## VIrSi in Pnma, No. 62, 193Ir Mössbauer resonance
r²SCAN results
Ir isomer shift δ (vs. Ir metal): 0.53 mm/s